{"formula": "telluropalladinite (Pd9Te4)", "xc": "DFT (r2SCAN)", "unit-cell volume (52 atoms) [Å³]": 947.4, "volume per atom [Å³]": 18.22}
{"formula": "Ag3Cu3Sn2", "sg": "Pm, #6", "xc": "PET-OMAD-S (machine-learned potential)", "unit-cell volume [Å³]": 128.1, "number of atoms in the cell": 8}
{"formula": "ordered PtSn0.75Ge0.25", "sg": "P6_3/mmc, #194", "xc": "DFT (r2SCAN)", "unit-cell volume (16 atoms) [Å³]": 314.1}
{"formula": "O6PdSr2W", "sg": "P2_1/c, #14", "xc": "r²SCAN+rVV10", "unit-cell volume (20 atoms) [Å³]": 260.8}